Computed values

| formula | space group | functional | E above hull [meV per atom] | volumetric mass density [g/cc] |
|---|---|---|---|---|
| monoclinic Ag2CuF6 | P21/c, no. 14 | r²SCAN+U | 18 | 5.29 |